DFT results

With Eliashberg theory (on r2SCAN's linear response, with PBEsol's spin-orbit correction), we obtain for the lutetium zirconium germanide LuZrGe₄ [Amm2] a γ (r2SCAN, with SOC correction if any) of 5.02 mJ/(mol K²), a superconducting transition temperature from anisotropic Eliashberg theory in r2SCAN, including any correction for spin-orbit coupling of 0.1 K, a λe-ph of 0.36, an isotropic Eliashberg Tc of 0.1 K, a r2SCAN London penetration depth λL in the clean limit, including any SOC correction of 55 nm and a clean-limit coherence length (r2SCAN, with any SOC correction) of 6049 nm.
With r2SCAN with the coupling to phonons, we obtain for the zinc titanium nitride ZnTi₃N₂ [P6₃/mmc] a γ (r2SCAN, with SOC correction if any) of 6.95 mJ/(mol K²).
With Eliashberg theory (on r2SCAN's linear response, with PBEsol's spin-orbit correction), we obtain for the zirconium tin carbide Zr₅Sn₂C₃ [R3̄m] a γ (r2SCAN, with SOC correction if any) of 8.27 mJ/(mol K²), a superconducting transition temperature from anisotropic Eliashberg theory in r2SCAN, including any correction for spin-orbit coupling of 0.0 K, a λe-ph of 0.29, a r2SCAN-based isotropic Migdal–Eliashberg critical temperature corrected for spin-orbit interaction where applicable of 0.0 K, a product λ⟨ω²⟩ of EPC constant and mean square phonon frequency in r2SCAN, with any SOC correction of 330 meV² and an electron-phonon-coupling-weighted log-average phonon energy of 21.8 meV.
With r2SCAN with the coupling to phonons, we obtain for Ca2Pd3 [R-3m] (spin-orbit: if heavy) a γ (r2SCAN, with SOC correction if any) of 7.14 mJ/(mol K²).